DFT results

Y15GaZr16O56 (space group R-3m)
functional: DFT-r2SCAN
cell volume V (hexagonal axes, Z = 3): 3453 Å³
volume per atom: 13.08 Å³

YMg3AsP2 (space group P63mc)
functional: r2SCAN+rVV10
cell volume V (14 atoms): 315.8 Å³

BiRuO3 (space group Pm-3m)
functional: DFT-PBEsol
cell volume V: 60.35 Å³
number of atoms in the cell: 5
volume per atom: 12.07 Å³

Lu5Pt3 (space group P63/mcm)
functional: DFT-r2SCAN
cell volume V: 352.8 Å³
number of atoms in the cell: 16

H6Si2O (space group P21)
functional: r2SCAN+D3
cell volume V: 206.3 Å³
number of formula units Z: 2

K3AcPu2O9 (space group P3m1)
functional: DFT-r2SCAN
cell volume V (Z = 1): 254.8 Å³

Hf5Ag3 (space group P4/mmm)
functional: BEEF-vdW
cell volume V: 165.6 Å³
number of formula units Z: 1

Cs3K2NaI6 (space group C2/m)
functional: r2SCAN+rVV10
cell volume V (24 atoms): 1134 Å³